Computed values

## tetragonal Sc4Zr2Cr2ON (I4/mmm, No. 139)
HSE results
remark: doubtful
wavenumber of the lowest-lying optical phonon at the Brillouin zone centre (negative if imaginary): -68.71 cm-1

## tetragonal Ni2AuCu (I-4m2, No. 119)
MACE-MPA-0 (machine-learned potential) results
wavenumber of the lowest-lying optical phonon at the Brillouin zone centre (negative if imaginary): 122.0 cm-1

## tetragonal NaAg4Br5 (I4/mmm, No. 139), ε_biax = +0.8% in the (001) plane
r²SCAN results
wavenumber of the lowest-lying optical phonon at the Brillouin zone centre (negative if imaginary): 21.25 cm-1

## trigonal ordered TiS0.5Se1.5 (P-3m1, No. 164)
r2SCAN+rVV10 results
wavenumber of the lowest-lying optical phonon at the Brillouin zone centre (negative if imaginary): 42.41 cm-1

## orthorhombic HfTiPt2W2 (Imm2, No. 44)
HSE03 results
wavenumber of the lowest-lying optical phonon at the Brillouin zone centre (negative if imaginary): 19.99 cm-1

## rhombohedral In2Ga3As4Sb (R3m, No. 160), at the lattice parameters of In2Ga3P4Sb
GGA-PBEsol results
wavenumber of the lowest-lying optical phonon at the Brillouin zone centre (negative if imaginary): 29.62 cm-1

## tetragonal Ir2InGe (P4/mmm, No. 123)
GGA-PBEsol results
wavenumber of the lowest-lying optical phonon at the Brillouin zone centre (negative if imaginary): 50.86 cm-1

## cubic Ba2Sb (Fm-3m, No. 225)
DFT-LDA results
wavenumber of the lowest-lying optical phonon at the Brillouin zone centre (negative if imaginary): 79.01 cm-1

## Ga3BNAs3 (Pmm2)
r²SCAN results
wavenumber of the lowest-lying optical phonon at the Brillouin zone centre (negative if imaginary): 70.37 cm-1

## hexagonal AgPdH3 (P63/mmc, No. 194), at the lattice parameters of KPdH3
DFT-LDA results
wavenumber of the lowest-lying optical phonon at the Brillouin zone centre (negative if imaginary): -473.6 cm-1

## tetragonal Mo5PtAl2 (P-4m2, No. 115)
GGA-PBEsol results
wavenumber of the lowest-lying optical phonon at the Brillouin zone centre (negative if imaginary): 80.81 cm-1
basal-plane resistivity due to electron-phonon scattering at 300 K: 77.95 micro-ohm cm
c-axis electron-phonon resistivity at 300 K: 86.82 micro-ohm cm
e-ph coupling constant: 1.029
conduction-electron mean free path at 300 K: 2.061 nm

## monoclinic Ir2PtCuAl2 (C2, No. 5)
PET-OMat-S (machine-learned potential) results
wavenumber of the lowest-lying optical phonon at the Brillouin zone centre (negative if imaginary): 73.96 cm-1

## rhombohedral Al7As3Sb4 (R3m, No. 160)
GGA-PBEsol results
wavenumber of the lowest-lying optical phonon at the Brillouin zone centre (negative if imaginary): 31.27 cm-1
orientation-averaged phonon thermal conductivity at 300 K: 22.89 W/(m·K)
in-plane (⊥ c) lattice thermal conductivity at 300 K: 26.57 W/(m·K)
lattice thermal conductivity in the c direction at 300 K: 15.52 W/(m·K)
isotopically pure lattice thermal conductivity κ_pure at 300 K, averaged over x, y and z: 23.11 W/(m·K)

## BaSrTa2O6 (P4/mmm)
MACE-MPA-0 (machine-learned potential) results
wavenumber of the lowest-lying optical phonon at the Brillouin zone centre (negative if imaginary): 60.59 cm-1

## tetragonal MnFe2ZnN (P4/mmm, No. 123), ε_biax = +2% in the (110) plane
GGA-PBEsol results
wavenumber of the lowest-lying optical phonon at the Brillouin zone centre (negative if imaginary): 151.4 cm-1

## monoclinic YInSc2Al2N6 (Cm, No. 8), [001], [010] shear strain component = +1.5%
r²SCAN results
wavenumber of the lowest-lying optical phonon at the Brillouin zone centre (negative if imaginary): 135.6 cm-1
one-third of the trace of the high-frequency dielectric tensor: 7.530
zero-frequency electronic refractive index (directional average): 2.744

## LuTaAs2 (P63/mmc)
HISS results
wavenumber of the lowest-lying optical phonon at the Brillouin zone centre (negative if imaginary): 66.42 cm-1

## Ti4SiC2As (P-6m2)
PET-OMat-S (machine-learned potential) results
wavenumber of the lowest-lying optical phonon at the Brillouin zone centre (negative if imaginary): 119.7 cm-1

## indium monotelluride-II, [001], [110] shear strain component = +4.5%
HSE results
wavenumber of the lowest-lying optical phonon at the Brillouin zone centre (negative if imaginary): 75.15 cm-1

## tetragonal LuScCu2O2Te2 (P4mm, No. 99)
PBEsol+U+D3(BJ)-ATM results
wavenumber of the lowest-lying optical phonon at the Brillouin zone centre (negative if imaginary): 59.07 cm-1
one-third of the trace of the high-frequency dielectric tensor: 10.03
zero-frequency electronic refractive index (directional average): 3.168

## wurtzite InN (P63mc)
GGA-PBEsol results
wavenumber of the lowest-lying optical phonon at the Brillouin zone centre (negative if imaginary): 83.91 cm-1

## Cs2NaInH6 (Fm-3m), at 4.5 GPa
GGA-PBEsol results
wavenumber of the lowest-lying optical phonon at the Brillouin zone centre (negative if imaginary): 91.85 cm-1
one-third of the trace of the high-frequency dielectric tensor: 4.445
zero-frequency electronic refractive index (directional average): 2.108
optical anisotropy Δn (n_e − n_o): 0.000

## monoclinic Te3SeO8 (C2, No. 5)
PET-MAD-S 1.6 (machine-learned potential) results
wavenumber of the lowest-lying optical phonon at the Brillouin zone centre (negative if imaginary): 46.21 cm-1

## LaAuZnBi2 (P3m1)
PET-OMat-S (machine-learned potential) results
wavenumber of the lowest-lying optical phonon at the Brillouin zone centre (negative if imaginary): 43.88 cm-1

## tetragonal VPd2Pt (P4/mmm, No. 123), ε_biax = -2.4% in the (100) plane
GGA-PBEsol results
wavenumber of the lowest-lying optical phonon at the Brillouin zone centre (negative if imaginary): 116.9 cm-1

## orthorhombic Zn2Al (Cmmm, No. 65)
GGA-PBEsol results
wavenumber of the lowest-lying optical phonon at the Brillouin zone centre (negative if imaginary): 92.09 cm-1

## tetragonal Mg2ScSn (P4/mmm, No. 123), at 4 GPa
HSE results
wavenumber of the lowest-lying optical phonon at the Brillouin zone centre (negative if imaginary): 157.2 cm-1

## tetragonal Sr2LaAgF8 (I4/mmm, No. 139), at the lattice parameters of Ca2LaAgF8
r²SCAN results
wavenumber of the lowest-lying optical phonon at the Brillouin zone centre (negative if imaginary): 97.62 cm-1
one-third of the trace of the high-frequency dielectric tensor: 2.458
zero-frequency electronic refractive index (directional average): 1.568
optical anisotropy Δn (n_e − n_o): 0.002